Calculated properties

formula	space group	functional	result
PtFeZr4	I422	r²SCAN+SOC	orbital moment per Zr atom (M ∥ c) -0.006 Bohr magnetons; orbital moment per Fe atom (M ∥ c) 0.039 Bohr magnetons; orbital moment per Pt atom (M ∥ c) 0.020 Bohr magnetons; mL(Fe) with spins along the a direction 0.066 Bohr magnetons
MnMgB4	Pbam	r²SCAN+SOC	Mn orbital moment for magnetization along the b axis -0.006 Bohr magnetons
AuCo4Hf	F-43m	r²SCAN+SOC	mL(Hf) with spins along the a direction -0.026 Bohr magnetons; mL(Co) with spins along the a direction 0.088 Bohr magnetons; mL(Au) with spins along the a direction -0.005 Bohr magnetons
ZrCu2NaCl8	P-1	r²SCAN+SOC	orbital moment per Cu atom for M ∥ [−0.21 −0.25 1] 0.024 Bohr magnetons; orbital moment per Cu atom for M ∥ [0.07 1 0.37] 0.026 Bohr magnetons
PtNi14Cr	P4/mmm	r²SCAN+SOC	orbital moment per Pt atom (M ∥ c) 0.084 Bohr magnetons; mL(Pt) with spins along the a direction 0.104 Bohr magnetons
AuFeY2	P4/mmm	r²SCAN+SOC	orbital moment per Fe atom (M ∥ c) 0.033 Bohr magnetons; mL(Fe) with spins along the a direction 0.069 Bohr magnetons
rock-salt MnN	-	r²SCAN+SOC	mL(N) with spins along the a direction 0.000 Bohr magnetons
Co5FeMn6	Immm	r²SCAN+SOC	Fe orbital moment for magnetization along the b axis 0.056 Bohr magnetons
FeBaRb2O4	I-4	r²SCAN+SOC	orbital moment per O atom for M ∥ [0 −0.02 1] 0.003 Bohr magnetons
Sn2FeHf6	P-62m	r²SCAN+SOC	mL(Fe) with spins along the a direction 0.035 Bohr magnetons
MnSbO4	Cmmm	r²SCAN+SOC	orbital moment per Mn atom for M ∥ [0.02 1 0] -0.025 Bohr magnetons
CoYB2	Pnma	r²SCAN+SOC	mL(Co) with spins along the a direction 0.028 Bohr magnetons
TaFe5	F-43m	r²SCAN+SOC	mL(Ta) with spins along the a direction -0.034 Bohr magnetons
PtNi	R-3m	r²SCAN+SOC	mL(Pt) with spins along the a direction 0.055 Bohr magnetons
Al3FeTi2	P63/mmc	r²SCAN+SOC	mL(Ti) with spins along the a direction -0.001 Bohr magnetons
Pt3Ni2Sr	P6/mmm	r²SCAN+SOC	orbital moment per Ni atom (M ∥ c) 0.021 Bohr magnetons
MoCrSr4O8	C2/m	r²SCAN+SOC	orbital moment per Cr atom for M ∥ [1 0 −0.97] -0.025 Bohr magnetons; orbital moment per Mo atom for M ∥ [1 0 −0.97] -0.055 Bohr magnetons; Cr orbital moment for magnetization along the b axis -0.028 Bohr magnetons; Mo orbital moment for magnetization along the b axis -0.054 Bohr magnetons
Co2Sc2Ge	Immm	r²SCAN+SOC	Co orbital moment for magnetization along the b axis 0.053 Bohr magnetons
FeY6Te2	P-62m	r²SCAN+SOC	mL(Fe) with spins along the a direction 0.046 Bohr magnetons
Zn2CoFe	P4mm	r²SCAN+SOC	orbital moment per Co atom (M ∥ c) 0.059 Bohr magnetons; mL(Co) with spins along the a direction 0.066 Bohr magnetons
VNb6Tl2Cl18	R-3	r²SCAN+SOC	orbital moment per V atom (M ∥ c) -0.029 Bohr magnetons; mL(V) with spins along the a direction -0.029 Bohr magnetons
NiCo2Nb	R-3m	r²SCAN+SOC	orbital moment per Ni atom (M ∥ c) 0.003 Bohr magnetons; mL(Ni) with spins along the a direction 0.000 Bohr magnetons
YScCo2Ge2	P-3m1	r²SCAN+SOC	mL(Co) with spins along the a direction 0.062 Bohr magnetons
Co4Zr4Y5	I4/m	r²SCAN+SOC	orbital moment per Co atom (M ∥ c) 0.058 Bohr magnetons; mL(Co) with spins along the a direction 0.055 Bohr magnetons
Mn4Cr3V	Pmmm	r²SCAN+SOC	orbital moment per V atom (M ∥ c) -0.021 Bohr magnetons; V orbital moment for magnetization along the b axis -0.021 Bohr magnetons
ZnRhCoNb	F-43m	r²SCAN+SOC	orbital moment per Co atom (M ∥ c) 0.050 Bohr magnetons; mL(Co) with spins along the a direction 0.047 Bohr magnetons
Rh6Ni5Mo	Cmmm	r²SCAN+SOC	orbital moment per Mo atom (M ∥ c) -0.005 Bohr magnetons; mL(Mo) with spins along the a direction -0.006 Bohr magnetons
Pt9Ni2Cr	P4/mmm	r²SCAN+SOC	orbital moment per Cr atom (M ∥ c) 0.094 Bohr magnetons; mL(Cr) with spins along the a direction 0.101 Bohr magnetons
Pd6Fe2Nb	C2/m	r²SCAN+SOC	orbital moment per Nb atom for M ∥ [1 0 0.45] -0.005 Bohr magnetons; Nb orbital moment for magnetization along the b axis -0.009 Bohr magnetons
CoCrV6	Pm-3	r²SCAN+SOC	mL(Cr) with spins along the a direction -0.014 Bohr magnetons
ZnBiAg2F8	P2/m	r²SCAN+SOC	Ag orbital moment for magnetization along the b axis 0.042 Bohr magnetons; orbital moment per Ag atom for M ∥ [0.19 0 1] 0.058 Bohr magnetons
TiCrB4	P6/mmm	r²SCAN+SOC	orbital moment per Ti atom (M ∥ c) -0.004 Bohr magnetons; mL(Ti) with spins along the a direction -0.007 Bohr magnetons